First-principles data

Calculations on P42/mnm MgF2(110) on I-4 BAsO4(100) with r2SCAN+rVV10 with HSE06 band edges yield a valence offset (film less substrate) of -0.442 eV and a conduction offset (film less substrate) of 2.45 eV.
Calculations on CNVW (space group Amm2, no. 38) with SevenNet-0 (machine-learned potential) yield a lowest optical phonon at the zone centre (negative if imaginary) of -64.69 cm⁻¹.
With r2SCAN+rVV10, we obtain for CsRbTl₂Cl₄ (cesium rubidium thallium chloride) (space group P2/m, no. 10) a volume of 35 Å³ per atom.
With r2SCAN+rVV10, we obtain for Fr4NaBr5 (space group I4) a field gradient Vzz (Fr) of -9.59 ×10²¹ V/m², a field gradient's asymmetry (Fr) of 0.86, a field gradient Vzz (Na) of 0.29 ×10²¹ V/m², a field gradient's asymmetry (Na) of 0.00, a quadrupole coupling size (Na) of 0.727 MHz and a highest NQR line (Na) of 0.363 MHz.
With r²SCAN, we obtain for GeO₆SnTi (space group P-31c, no. 163) a rms displacement along one axis at 298 K (Ti) of 0.062 Å, a rms displacement along one axis at 298 K (Sn) of 0.054 Å, a rms displacement along one axis at 298 K (Ge) of 0.056 Å and a rms displacement along one axis at 298 K (O) of 0.066 Å.
Calculations on NaCr₃Se₃ (sodium chromium selenide) (space group P6₃/m, no. 176) with r²SCAN yield an electron density of states mass of 2.8 m_e, an effective density of conduction states at 300 K of 1.2e+20 per cm³, a distance to the next conduction band of its spin of 0.12 eV, a hole mass of 5.5 m_e, a hole density of states mass of 9.1 m_e and an effective density of valence states at 300 K of 6.8e+20 per cm³.
Calculations on KCa₃RhO₆ (potassium calcium rhodium oxide) (space group R-3c, no. 167) with r2SCAN with spin–orbit coupling yield an orbital moments (spins along c, Rh) of 0.001 μB, an orbital moments (spins along c, O) of 0.004 μB, an orbital moments (spins along a, Rh) of 0.116 μB and an orbital moments (spins along a, O) of 0.009 μB.
Calculations on La₂Ni₃Si₂ (lanthanum nickel silicide) (space group C2/m, no. 12) with r²SCAN yield a formation energy of -0.6 eV per atom.
With r2SCAN+U, we obtain for CoMn₂TiO₆ (cobalt manganese titanium oxide) (space group R3, no. 146) (T = 300 K) a lattice thermal conductivity within one 100 nm grain (a) of 5.8 W/(m K), a lattice thermal conductivity within one 100 nm grain (b) of 5.8 W/(m K) and a lattice thermal conductivity within one 100 nm grain (c) of 4.4 W/(m K).
Calculations on Ca₄NPTe (space group Cmcm, no. 63) with r²SCAN yield a density of 3.270 g/cm³, a mean distance to the nearest neighbour of 2.582 Å, a lattice constant a of 6.624 Å, a lattice constant b of 15.37 Å, a lattice constant c of 6.640 Å and a mean distance from the P site to its 9 nearest neighbours of 3.212 Å.
With r2SCAN+U, we obtain for CoHPO₄·H₂O (space group R-3, no. 148) an effective density of valence states at 300 K of 7.3e+20 per cm³, a distance to the next valence band of its spin of 0.00 eV and a distance to the valence top of the other spin of 0.01 eV.
With r²SCAN, we obtain for Y6AgIn5 (space group Cmmm) an elastic constant (C11) of 118 GPa, an elastic constant (C12) of 19.4 GPa, an elastic constant (C13) of 55.9 GPa, an elastic constant (C22) of 117 GPa, an elastic constant (C23) of 54.3 GPa and an elastic constant (C33) of 83.1 GPa.
Calculations on Pa₃ZrN₄ (protactinium zirconium nitride) (space group Cmmm, no. 65) with r²SCAN yield a formation energy of -1.8 eV per atom.
Calculations on F on the O site (F_O) in rock-salt strontium monoxide (growth conditions giving the lowest defect formation energy) with r2SCAN with HSE06 band edges (remark: further charges may be stable) yield a formation energy with Fermi level at valence band top (charge +1) of -3.57 eV and a formation energy with Fermi level at valence band top (charge 0) of 1.21 eV.
With MACE-MPA-0 (machine-learned potential), we obtain for Ba4SiGeS4Se4 (space group Pm) (-1.5% uniaxial strain along [010]) an energy relative to the unstrained cell of 0.976 meV/atom and a uniaxial stress, positive in tension of -0.693 GPa.
Calculations on Y2SiS5 (space group P21/c) with r²SCAN yield a nearest neighbours (Si–S) of 2.10 Å and a nearest neighbours (Y–S) of 2.71 Å.